Simulation summary

1. monoclinic W₆Mo₂Nb₂Ta (Cm, monoclinic), -1% biaxial strain in the (100) plane: DFT-PBEsol cell volume per atom 15.9 Å3/atom